Simulation summary

| Compound | Symmetry | Method | Volume [Å³/atom] |
|---|---|---|---|
| Nb4Si5Ta2 | Ibam, orthorhombic | DFT-r2SCAN | 15.7 |